ordered W0.5Mo0.5 (P-1); r2SCAN; distance to the convex hull: 9 meV/atom; atomisation energy per atom: 6.80 eV per atom; D(EF): 0.44 per eV per atom; γ_bare: 1.04 mJ/(mol K²); density ρ: 14.72 g/cc; ΔEf with SOC: 0.009 eV per atom
Cs2CuSe2 (C2/m); r2SCAN+rVV10; distance to the convex hull: 33 meV/atom; atomisation energy per atom: 3.16 eV per atom; D(EF): 0.36 per eV per atom; γ_bare: 4.20 mJ/(mol K²); density ρ: 4.86 g/cc
SrRh (P63/mmc); r2SCAN; distance to the convex hull: 4 meV/atom; atomisation energy per atom: 3.86 eV per atom; D(EF): 0.35 per eV per atom; γ_bare: 1.64 mJ/(mol K²); density ρ: 5.79 g/cc
V3WIr6 (P21/m); r2SCAN; distance to the convex hull: 43 meV/atom; atomisation energy per atom: 6.95 eV per atom; D(EF): 0.62 per eV per atom; γ_bare: 14.5 mJ/(mol K²); density ρ: 17.65 g/cc; ΔEf with SOC: -0.481 eV per atom
HoPdGe (Pmmn); r2SCAN; distance to the convex hull: 0.0 meV/atom; D(EF): 0.30 per eV per atom; γ_bare: 2.16 mJ/(mol K²); density ρ: 9.98 g/cc
Y4O (Pm-3m); r2SCAN; distance to the convex hull: 146 meV/atom; atomisation energy per atom: 5.01 eV per atom; D(EF): 0.77 per eV per atom; γ_bare: 9.05 mJ/(mol K²); density ρ: 4.93 g/cc
Ba5Mg4Ga4 (I4/m); r2SCAN; distance to the convex hull: 46 meV/atom; atomisation energy per atom: 2.49 eV per atom; D(EF): 0.72 per eV per atom; γ_bare: 22.1 mJ/(mol K²); density ρ: 4.26 g/cc
Y6Mg23Sn (Fm-3m); r2SCAN; distance to the convex hull: 0.0 meV/atom; atomisation energy per atom: 2.39 eV per atom; D(EF): 0.55 per eV per atom; γ_bare: 39.0 mJ/(mol K²); density ρ: 2.72 g/cc; ΔEf with SOC: -0.143 eV per atom
Na3MnCr2Te6 (C2/m); r2SCAN+rVV10; distance to the convex hull: 24 meV/atom; atomisation energy per atom: 3.17 eV per atom; D(EF): 0.38 per eV per atom; γ_bare: 10.7 mJ/(mol K²); density ρ: 5.26 g/cc; ΔEf with SOC: -0.722 eV per atom
Mg6Pd2Ag (P-3m1); r2SCAN; distance to the convex hull: 41 meV/atom; atomisation energy per atom: 2.74 eV per atom; D(EF): 0.34 per eV per atom; γ_bare: 7.20 mJ/(mol K²); density ρ: 4.79 g/cc
Fe2Ni5Pd5 (C2/m); r2SCAN; distance to the convex hull: 52 meV/atom; atomisation energy per atom: 4.49 eV per atom; D(EF): 0.65 per eV per atom; γ_bare: 18.2 mJ/(mol K²); density ρ: 10.18 g/cc
Na3PaPu2Te6 (C2/m); r2SCAN+rVV10; distance to the convex hull: 0.0 meV/atom; atomisation energy per atom: 4.01 eV per atom; D(EF): 0.74 per eV per atom; γ_bare: 21.0 mJ/(mol K²); density ρ: 6.61 g/cc; ΔEf with SOC: -1.269 eV per atom
IrGa2Al (Cmcm); r2SCAN; distance to the convex hull: 72 meV/atom; atomisation energy per atom: 4.57 eV per atom; D(EF): 0.32 per eV per atom; γ_bare: 3.04 mJ/(mol K²); density ρ: 9.35 g/cc; ΔEf with SOC: -0.461 eV per atom
Nb4GeC2N (P-6m2); r2SCAN; distance to the convex hull: 65 meV/atom; atomisation energy per atom: 6.94 eV per atom; D(EF): 0.41 per eV per atom; γ_bare: 7.68 mJ/(mol K²); density ρ: 7.82 g/cc
HfRuPtAl (I-4m2); r2SCAN; distance to the convex hull: 66 meV/atom; atomisation energy per atom: 6.45 eV per atom; D(EF): 0.20 per eV per atom; γ_bare: 1.92 mJ/(mol K²); density ρ: 13.29 g/cc; ΔEf with SOC: -0.969 eV per atom
BaZnAs2 (I4/mmm); r2SCAN+rVV10; distance to the convex hull: 59 meV/atom; atomisation energy per atom: 3.35 eV per atom; D(EF): 0.13 per eV per atom; γ_bare: 1.20 mJ/(mol K²); density ρ: 5.96 g/cc
Mo3Ni2Pt4 (C2/m); r2SCAN; distance to the convex hull: 80 meV/atom; atomisation energy per atom: 5.65 eV per atom; D(EF): 0.82 per eV per atom; γ_bare: 17.46 mJ/(mol K²); density ρ: 15.35 g/cc; ΔEf with SOC: -0.209 eV per atom
Fe4Ni5Rh4 (I4/m); r2SCAN; distance to the convex hull: 54 meV/atom; atomisation energy per atom: 5.00 eV per atom; D(EF): 0.51 per eV per atom; γ_bare: 15.6 mJ/(mol K²); density ρ: 9.70 g/cc
Y2PdGa (P21/m); r2SCAN; distance to the convex hull: 45 meV/atom; atomisation energy per atom: 4.59 eV per atom; D(EF): 0.62 per eV per atom; γ_bare: 5.88 mJ/(mol K²); density ρ: 6.37 g/cc
MnFe (C2/m); r2SCAN; distance to the convex hull: 106 meV/atom; atomisation energy per atom: 3.84 eV per atom; D(EF): 0.65 per eV per atom; γ_bare: 3.06 mJ/(mol K²); density ρ: 7.08 g/cc
NiRu3P8 (P2/m); r2SCAN; distance to the convex hull: 40 meV/atom; atomisation energy per atom: 4.81 eV per atom; D(EF): 0.31 per eV per atom; γ_bare: 8.9 mJ/(mol K²); density ρ: 5.87 g/cc
TaVRhPt (Pmmm); r2SCAN; distance to the convex hull: 10 meV/atom; atomisation energy per atom: 6.55 eV per atom; D(EF): 0.56 per eV per atom; γ_bare: 5.28 mJ/(mol K²); density ρ: 14.72 g/cc; ΔEf with SOC: -0.612 eV per atom
ScCu5 (F-43m); r2SCAN; distance to the convex hull: 0.0 meV/atom; atomisation energy per atom: 4.08 eV per atom; D(EF): 0.58 per eV per atom; γ_bare: 8.28 mJ/(mol K²); density ρ: 7.61 g/cc
Mg7Ag2Zn2 (Imm2); r2SCAN; distance to the convex hull: 86 meV/atom; atomisation energy per atom: 1.93 eV per atom; D(EF): 0.34 per eV per atom; γ_bare: 8.7 mJ/(mol K²); density ρ: 3.92 g/cc
CaLa2Cu3 (P4/mmm); r2SCAN; distance to the convex hull: 73 meV/atom; atomisation energy per atom: 3.68 eV per atom; D(EF): 0.76 per eV per atom; γ_bare: 10.80 mJ/(mol K²); density ρ: 5.96 g/cc
Ru2Ir3 (P21/m); r2SCAN; distance to the convex hull: 29 meV/atom; atomisation energy per atom: 6.81 eV per atom; D(EF): 0.97 per eV per atom; γ_bare: 11.40 mJ/(mol K²); density ρ: 18.57 g/cc; ΔEf with SOC: -0.023 eV per atom
La4O3N (Cmmm); r2SCAN; distance to the convex hull: 3 meV/atom; atomisation energy per atom: 6.35 eV per atom; D(EF): 0.38 per eV per atom; γ_bare: 7.12 mJ/(mol K²); density ρ: 7.36 g/cc
MoMn4Ir (F-43m); r2SCAN; distance to the convex hull: 284 meV/atom; atomisation energy per atom: 4.24 eV per atom; D(EF): 0.75 per eV per atom; γ_bare: 10.62 mJ/(mol K²); density ρ: 11.03 g/cc; ΔEf with SOC: 0.038 eV per atom
Ba2MgIn (Cmcm); r2SCAN; distance to the convex hull: 0.0 meV/atom; atomisation energy per atom: 2.42 eV per atom; D(EF): 0.62 per eV per atom; γ_bare: 5.80 mJ/(mol K²); density ρ: 4.44 g/cc
La2Ir2Ga (Immm); r2SCAN; distance to the convex hull: 40 meV/atom; atomisation energy per atom: 5.80 eV per atom; D(EF): 0.65 per eV per atom; γ_bare: 7.65 mJ/(mol K²); density ρ: 10.94 g/cc; ΔEf with SOC: -0.798 eV per atom
CaMgAg (C2/m); r2SCAN; distance to the convex hull: 29 meV/atom; atomisation energy per atom: 2.46 eV per atom; D(EF): 0.52 per eV per atom; γ_bare: 3.66 mJ/(mol K²); density ρ: 3.75 g/cc
YMg3Zn (P21/m); r2SCAN; distance to the convex hull: 52 meV/atom; atomisation energy per atom: 2.29 eV per atom; D(EF): 0.55 per eV per atom; γ_bare: 6.50 mJ/(mol K²); density ρ: 3.28 g/cc